Calculated properties

BaVMoO6 (barium vanadium molybdenum oxide) (space group C2)
functional: r²SCAN+U
volume of the conventional unit cell (18 atoms): 262.6 Å³
volume per atom: 14.59 Å³

Si4SnGe3 (space group Pm-3m)
functional: DFT-PBE
volume of the conventional unit cell: 154.0 Å³
number of atoms in the cell: 8

Y6P3TeS2 (space group C2/m)
functional: DFT-r2SCAN
volume of the conventional unit cell (24 atoms): 562.2 Å³
volume per atom: 23.43 Å³

TiGe2O6 (space group P42/mnm)
functional: r²SCAN+U+rVV10
volume of the conventional unit cell: 173.7 Å³
number of atoms in the cell: 18